{"formula": "Ag5Au7", "sg": "C2/m", "xc": "r²SCAN", "E_above_hull [meV per atom]": 6, "cohesive energy (E_coh) [eV/atom]": 3.26, "Fermi-level density of states [per eV per atom]": 0.26, "bare electronic specific heat coefficient γ [mJ/(mol K²)]": 7.2, "density [g/cc]": 15.25, "DFT+SOC formation energy [eV/atom]": -0.063}
{"formula": "Ag4Al3", "sg": "Immm", "xc": "r²SCAN", "E_above_hull [meV per atom]": 11, "cohesive energy (E_coh) [eV/atom]": 3.22, "Fermi-level density of states [per eV per atom]": 0.24, "bare electronic specific heat coefficient γ [mJ/(mol K²)]": 3.99, "density [g/cc]": 7.44}
{"formula": "MgPd4Cu3", "sg": "P4/mmm", "xc": "r²SCAN", "E_above_hull [meV per atom]": 2, "cohesive energy (E_coh) [eV/atom]": 4.04, "Fermi-level density of states [per eV per atom]": 0.22, "bare electronic specific heat coefficient γ [mJ/(mol K²)]": 4.08, "density [g/cc]": 9.71}
{"formula": "HfPd5Pt6", "sg": "P2/m", "xc": "r²SCAN", "E_above_hull [meV per atom]": 11, "cohesive energy (E_coh) [eV/atom]": 5.48, "Fermi-level density of states [per eV per atom]": 1.16, "bare electronic specific heat coefficient γ [mJ/(mol K²)]": 32.8, "density [g/cc]": 16.89, "DFT+SOC formation energy [eV/atom]": -0.392}
{"formula": "TiTa4Nb5", "sg": "P4/mmm", "xc": "r²SCAN", "E_above_hull [meV per atom]": 28, "cohesive energy (E_coh) [eV/atom]": 6.84, "Fermi-level density of states [per eV per atom]": 1.33, "bare electronic specific heat coefficient γ [mJ/(mol K²)]": 31.3, "density [g/cc]": 11.42, "DFT+SOC formation energy [eV/atom]": 0.020}
{"formula": "Sr2ZnGa3Ge4", "sg": "P-4m2", "xc": "r²SCAN", "E_above_hull [meV per atom]": 61, "cohesive energy (E_coh) [eV/atom]": 3.27, "Fermi-level density of states [per eV per atom]": 0.21, "bare electronic specific heat coefficient γ [mJ/(mol K²)]": 4.9, "density [g/cc]": 5.74}
{"formula": "Ca2Rh4ZnGe3", "sg": "P-4m2", "xc": "r²SCAN", "E_above_hull [meV per atom]": 11, "cohesive energy (E_coh) [eV/atom]": 4.67, "Fermi-level density of states [per eV per atom]": 0.38, "bare electronic specific heat coefficient γ [mJ/(mol K²)]": 9.0, "density [g/cc]": 7.27}
{"formula": "Mg16ZrAl12", "sg": "R3m", "xc": "r²SCAN", "E_above_hull [meV per atom]": 36, "cohesive energy (E_coh) [eV/atom]": 2.68, "Fermi-level density of states [per eV per atom]": 0.36, "bare electronic specific heat coefficient γ [mJ/(mol K²)]": 24.9, "density [g/cc]": 2.36}
{"formula": "SrCoIn5", "sg": "P4/mmm", "xc": "r²SCAN", "E_above_hull [meV per atom]": 89, "cohesive energy (E_coh) [eV/atom]": 2.85, "Fermi-level density of states [per eV per atom]": 0.36, "bare electronic specific heat coefficient γ [mJ/(mol K²)]": 5.95, "density [g/cc]": 7.16}
{"formula": "Ba2CeCu2Te5", "sg": "C2/m", "xc": "r2SCAN+rVV10", "E_above_hull [meV per atom]": 11, "cohesive energy (E_coh) [eV/atom]": 4.27, "Fermi-level density of states [per eV per atom]": 0.72, "bare electronic specific heat coefficient γ [mJ/(mol K²)]": 17.1, "density [g/cc]": 6.26, "DFT+SOC formation energy [eV/atom]": -1.314}
{"formula": "Rb2NaZnAs2", "sg": "Ibam", "xc": "r2SCAN+rVV10", "E_above_hull [meV per atom]": 76, "cohesive energy (E_coh) [eV/atom]": 2.25, "Fermi-level density of states [per eV per atom]": 0.47, "bare electronic specific heat coefficient γ [mJ/(mol K²)]": 6.60, "density [g/cc]": 3.96}
{"formula": "Li2HfPd2", "sg": "I4/mmm", "xc": "r²SCAN", "E_above_hull [meV per atom]": 0.0, "cohesive energy (E_coh) [eV/atom]": 4.08, "Fermi-level density of states [per eV per atom]": 0.44, "bare electronic specific heat coefficient γ [mJ/(mol K²)]": 5.20, "density [g/cc]": 8.31, "DFT+SOC formation energy [eV/atom]": -0.535}